DFT results

Q: What does AM05 give for PtPd2Ni6 (C2/m)?
A: The density of electronic states g(E) within roughly 0.2 eV on either side of the Fermi level is 1.662 states/eV per atom, the spin polarization around the Fermi energy is -73.21 % and the maximum local spin moment is 0.727 μB.

Task: estimate the HSE result for VPd7 (I4/mmm) (-1% uniaxial strain along [110]).
Answer: density of electronic states g(E) within roughly 0.2 eV on either side of the Fermi level 0.425 states/eV per atom, strain energy 0.933 meV/atom and axial stress under uniaxial loading (tensile positive) -2.272 GPa

Q: What does rev-vdW-DF2 give for monoclinic Y$_{4}$AsP$_{2}$Se (#10) ((001) in-plane biaxial strain of +1.5%)?
A: The density of electronic states g(E) within roughly 0.2 eV on either side of the Fermi level is 0.220 states/eV per atom, the strain energy is 5.042 meV/atom and the average in-plane stress (tensile positive) is 2.241 GPa.

Task: estimate the LDA result for orthorhombic vanadium disilicide (#70).
Answer: density of electronic states g(E) within roughly 0.2 eV on either side of the Fermi level 0.485 states/eV per atom

Task: estimate the vdW-DF2 result for orthorhombic Ti$_{4}$Co$_{3}$Cu (#47) ([100]–[010] shear strain: +3%).
Answer: density of electronic states g(E) within roughly 0.2 eV on either side of the Fermi level 1.002 states/eV per atom, spin polarization around the Fermi energy 34.39 % and maximum local spin moment 0.822 μB

Q: What does TPSS give for TaB (Fm-3m) (on the lattice of TaC)?
A: The density of electronic states g(E) within roughly 0.2 eV on either side of the Fermi level is 0.172 states/eV per atom and the Fermi-surface average of v$_{F}$ is 6.693 10⁵ m/s.

Task: estimate the GGA-PBEsol result for orthorhombic Mo$_{3}$RuCN (#44) (uniaxial strain ε = +1% along [100]) (remark: doubtful: the average over energy may be far from the value at the Fermi level itself, and can even change the other way).
Answer: density of electronic states g(E) within roughly 0.2 eV on either side of the Fermi level 0.663 states/eV per atom

Task: estimate the HSE result for α′-Ag$_{3}$In.
Answer: density of electronic states g(E) within roughly 0.2 eV on either side of the Fermi level 0.253 states/eV per atom and Fermi-surface average of v$_{F}$ 14.53 10⁵ m/s

Task: estimate the HSE result for hexagonal LaCu$_{2}$Ga$_{3}$ (#191).
Answer: density of electronic states g(E) within roughly 0.2 eV on either side of the Fermi level 0.248 states/eV per atom

Task: estimate the N12 result for rhombohedral Zr$_{2}$WVC$_{4}$ (#160).
Answer: density of electronic states g(E) within roughly 0.2 eV on either side of the Fermi level 0.411 states/eV per atom

Q: What does r²SCAN+D3(BJ) give for trigonal HfZr$_{2}$Se$_{3}$Te$_{3}$ (#156) (P = 3 GPa)?
A: The density of electronic states g(E) within roughly 0.2 eV on either side of the Fermi level is 0.208 states/eV per atom.

Task: estimate the r²SCAN result for Ru5Rh3 (Amm2).
Answer: density of electronic states g(E) within roughly 0.2 eV on either side of the Fermi level 0.975 states/eV per atom

Q: What does optB88-vdW give for Ti6PtSn2 (P-62m)?
A: The density of electronic states g(E) within roughly 0.2 eV on either side of the Fermi level is 0.990 states/eV per atom.

Task: estimate the optPBE-vdW result for a (110)-oriented surface of orthorhombic NbReS$_{2}$Te$_{2}$ (#44) (thickness t = 15.3 Å).
Answer: density of electronic states g(E) within roughly 0.2 eV on either side of the Fermi level 0.490 states/eV per atom

Q: What does PBEsol+SOC give for tetragonal Ti$_{2}$ReIr$_{2}$CoAl$_{2}$ (#115)?
A: The density of electronic states g(E) within roughly 0.2 eV on either side of the Fermi level is 0.314 states/eV per atom, the maximum local spin moment is 0.183 μB and the maximum absolute local orbital moment is 0.004 μB.

Task: estimate the HSE result for cubic chromium monosilicide (#198).
Answer: density of electronic states g(E) within roughly 0.2 eV on either side of the Fermi level 0.426 states/eV per atom